Computed values

formula & space group & functional & volume of the unit cell [Å³] & number of atoms in the cell \\
\hline
tetragonal Fe$_{14}$CoPd & I4/mmm & MACE-MPA-0 (machine-learned potential) & 387.6 & 32 \\